HgTe (mercury telluride) [P63/mmc]
functional: MS0
volume of the conventional unit cell: 110.0 Å³
number of formula units Z: 2

Y3Ge2 [R-3m]
functional: rVV10
volume of the conventional unit cell (hexagonal axes, Z = 3): 436.9 Å³

Zr2TiNi2 [Pnnm]
functional: DFT (r2SCAN)
volume of the conventional unit cell: 336.4 Å³
number of formula units Z: 4

AlB3P4 [P-6m2]
functional: r2SCAN+rVV10
volume of the conventional unit cell (Z = 1): 150.0 Å³
volume per atom: 18.75 Å³

HfZr2Nb6Mo3 [Cmmm]
functional: hybrid DFT (HSE06)
volume of the conventional unit cell: 440.8 Å³
number of atoms in the cell: 24

Ta3Nb2B6 [Amm2]
functional: DFT (PBE)
volume of the conventional unit cell (Z = 2): 237.6 Å³
volume per atom: 10.80 Å³

Na3Cu2F5 [I4/mmm]
functional: PET-MAD-S 1.6 (machine-learned potential)
volume of the conventional unit cell (Z = 2): 237.4 Å³
volume per atom: 11.87 Å³

M'-type gadolinium tantalate
functional: SevenNet-l3i5 (machine-learned potential)
volume of the conventional unit cell (12 atoms): 155.8 Å³
volume per atom: 12.98 Å³